Calculated properties

1. YbAu2Si2 (space group I4/mmm): r2SCAN dip position in the reflection spectrum 620 nm, reflectance R(λ_dip) 41 %
2. InBiV2O8 (space group P2/c), periodic 2/2 multilayer: r2SCAN directional harmonic mean hole mass ⟨1/m_h*⟩⁻¹ 0.986 mₑ, median ħω of optical transitions 6.056 eV